Ag5Au6Sn (space group Immm) by DFT-r2SCAN => mean Bader charge (Ag) 0.20 e, mean Bader charge (Au) -0.29 e, mean Bader charge (Sn) 0.75 e
Nb2Co4Zn3 (space group C2/m) by DFT-r2SCAN => mean Bader charge (Nb) 1.01 e, mean Bader charge (Co) -0.45 e, mean Bader charge (Zn) -0.07 e
C2 Ca6 Co1 N7 (space group #18) by DFT-r2SCAN => mean Bader charge (Ca) 1.47 e, mean Bader charge (Co) 0.10 e, mean Bader charge (C) 1.60 e, mean Bader charge (N) -1.73 e
Au1 Ga3 Zr2 (space group #8) by DFT-r2SCAN => mean Bader charge (Zr) 1.43 e, mean Bader charge (Au) -1.46 e, mean Bader charge (Ga) -0.47 e
C2 N3 Na1 (space group #14) by DFT-r2SCAN => mean Bader charge (Na) 0.89 e, mean Bader charge (C) 1.67 e, mean Bader charge (N) -1.41 e
F2 Ga2 Ge1 O4 (space group #62) by DFT-r2SCAN => mean Bader charge (Ga) 2.12 e, mean Bader charge (Ge) 2.52 e, mean Bader charge (O) -1.30 e, mean Bader charge (F) -0.78 e
Ge1 Rh6 V1 (space group #123) by DFT-r2SCAN => mean Bader charge (V) 1.31 e, mean Bader charge (Rh) -0.30 e, mean Bader charge (Ge) 0.47 e
Al3 Co1 Sn2 Y3 (space group #189) by DFT-r2SCAN => mean Bader charge (Y) 1.55 e, mean Bader charge (Co) -2.11 e, mean Bader charge (Al) 0.47 e, mean Bader charge (Sn) -1.99 e
Co1 Cr1 Se3 (space group #36) by DFT-r2SCAN => mean Bader charge (Co) 0.64 e, mean Bader charge (Cr) 1.23 e, mean Bader charge (Se) -0.62 e
As1 Li3 Mn1 O6 (space group #5) by r²SCAN+U => mean Bader charge (Li) 0.90 e, mean Bader charge (Mn) 1.99 e, mean Bader charge (As) 2.84 e, mean Bader charge (O) -1.26 e
Hg2P2O7·2H2O (space group P-1) by DFT-r2SCAN => mean Bader charge (Hg) 1.26 e, mean Bader charge (H) 0.63 e, mean Bader charge (P) 3.86 e, mean Bader charge (O) -1.42 e
C₉H₆Cl₂N₂S (space group #14) by r²SCAN+rVV10 => mean Bader charge (C) 0.21 e, mean Bader charge (H) 0.17 e, mean Bader charge (N) -1.33 e, mean Bader charge (S) 0.22 e, mean Bader charge (Cl) -0.24 e
Cl6 Li1 Np1 Rb2 (space group #12) by r²SCAN+U => mean Bader charge (Rb) 0.89 e, mean Bader charge (Li) 0.92 e, mean Bader charge (Np) 2.08 e, mean Bader charge (Cl) -0.80 e
TaS4At (space group P-1) by r²SCAN+rVV10 => mean Bader charge (Ta) 1.95 e, mean Bader charge (S) -0.47 e, mean Bader charge (At) -0.06 e
Mn2 Nd1 O5 (space group #55) by r²SCAN+U => mean Bader charge (Nd) 2.26 e, mean Bader charge (Mn) 1.90 e, mean Bader charge (O) -1.21 e
In5 La3 Ni1 (space group #189) by DFT-r2SCAN => mean Bader charge (La) 1.34 e, mean Bader charge (Ni) -0.80 e, mean Bader charge (In) -0.64 e
Br3 Ca2 Sb1 Yb1 (space group #123) by r²SCAN+rVV10 => mean Bader charge (Ca) 1.49 e, mean Bader charge (Yb) 1.47 e, mean Bader charge (Sb) -1.93 e, mean Bader charge (Br) -0.84 e
Sc2MgAu3 (space group P-3m1) by DFT-r2SCAN => mean Bader charge (Sc) 1.66 e, mean Bader charge (Mg) 1.59 e, mean Bader charge (Au) -1.64 e
SrCuInSe3 (space group P21/m) by r²SCAN+rVV10 => mean Bader charge (Sr) 1.51 e, mean Bader charge (Cu) 0.28 e, mean Bader charge (In) 1.27 e, mean Bader charge (Se) -1.02 e
Al1 Cu2 S2 Se1 (space group #9) by DFT-r2SCAN => mean Bader charge (Cu) 0.59 e, mean Bader charge (Al) 2.27 e, mean Bader charge (Se) -1.25 e, mean Bader charge (S) -1.10 e
Cr2 F7 (space group #74) by r²SCAN+U => mean Bader charge (Cr) 2.22 e, mean Bader charge (F) -0.63 e
Cl3 Cs2 K1 (space group #164) by r²SCAN+rVV10 => mean Bader charge (Cs) 0.85 e, mean Bader charge (K) 0.86 e, mean Bader charge (Cl) -0.85 e
Sc8 Ti1 (space group #139) by DFT-r2SCAN => mean Bader charge (Ti) -2.30 e
C₈H₁₈N₂NiP₂S₂ (space group #14) by r²SCAN+rVV10 => mean Bader charge (N) -1.43 e, mean Bader charge (H) 0.06 e, mean Bader charge (Ni) 0.71 e, mean Bader charge (C) -0.39 e, mean Bader charge (P) 1.94 e, mean Bader charge (S) 0.18 e